PBE0 gives PbKF3 in Cmc2_1 a computed Eg^dir of 6.02 eV, a density ρ of 5.16 g cm⁻³ and an energy relative to competing phases of 48 meV/atom.